Calculated properties

formula	symmetry	functional	ρ [g/cm³]	E_hull (compound itself excluded from the hull) [meV/atom]	cohesive energy Ec [eV atom⁻¹]
AuLiF₄	C2/c	r2SCAN	6.05	-92	3.34